Calculated properties

At the r2SCAN level, Fr3RhF7 in P4/mbm shows a principal EFG component Vzz at the Rh site of -24.1 ×10²¹ V/m² and a quadrupole asymmetry parameter for rhodium of 0.02. At the r²SCAN+rVV10 with HSE06 band edges level, a BaF2(110) (Fm-3m)/Ag3AsS3(11-20) (R3c) heterostructure shows an Ev(BaF2) - Ev(Ag3AsS3) of -4.22 eV and an Ec(BaF2) - Ec(Ag3AsS3) of 2.84 eV. At the r2SCAN level, the (11-20) facet of SrZnBiH in No. 156 (6.7 Å thick film) shows a VBM depth below vacuum of 4.32 eV. According to r2SCAN, the (100) facet of θ-Al2O3 in No. 12 (outermost layer O, subsurface AlO) has an unoccupied surface-state position below the conduction band edge of 0.38 eV and a mean of the two principal surface stresses (tension positive) of 3.0 N/m. According to r²SCAN + spin-orbit coupling, mobile electrons in SrRh2B2 in No. 70 (remark: The undoped crystal's own electrons and holes change the coefficient by 10 μV/K or more up to 10²¹ per cm³ at 300 K, up to 10²¹ at 600 K and up to 10²¹ at 900 K, and the second set's often at heavier doping and lower temperature too. Those values, of which some even have their sign reversed, hang on the overlap, and on giving electrons and holes the same relaxation time. r2SCAN can close a real gap. HSE06 gives these bands no gap) has a Seebeck coefficient (1e+18 cm⁻³ doping, 600 K) of 21 μV/K, a Seebeck coefficient (1e+19 cm⁻³ doping, 600 K) of 20 μV/K, a Seebeck coefficient (1e+20 cm⁻³ doping, 600 K) of 19 μV/K and a Seebeck coefficient (1e+21 cm⁻³ doping, 600 K) of 2 μV/K. According to r2SCAN, hexagonal Y(OH)3 has a centre wavenumber of the strongest Raman band of 3788 1/cm, a percentage share of the strongest Raman line in the spectrum's area of 44, a Raman scattering efficiency S of the strongest mode of 160 ×10⁻⁹ per cm per sr, a sum of the scattering efficiencies of all Raman lines of 360 ×10⁻⁹ per cm per sr and a mean ε∞ of 3.13. According to r2SCAN, Mn6FeCo in No. 123 has an optical reflectivity R at 450 nm of 56 %, an optical reflectivity R at 550 nm of 57 %, an optical reflectivity R at 633 nm of 57 % and an optical reflectivity R at 650 nm of 57 %. According to r²SCAN + spin-orbit coupling, ordered ZnSn0.5Si0.5As2 in No. 82 (remark: The undoped crystal's own electrons and holes change the coefficient by 10 μV/K or more up to 10¹⁸ per cm³ at 900 K, and the second set's often at heavier doping and lower temperature too. Those values hang on the gap, and on giving electrons and holes the same relaxation time. r2SCAN usually makes a gap too narrow. HSE06 gives these bands a gap of 1.31 eV) has an undoped Seebeck coefficient α at 600 K (scattering rate ∝ DOS) of -724 μV/K and an undoped Seebeck coefficient α at 900 K (scattering rate ∝ DOS) of -477 μV/K.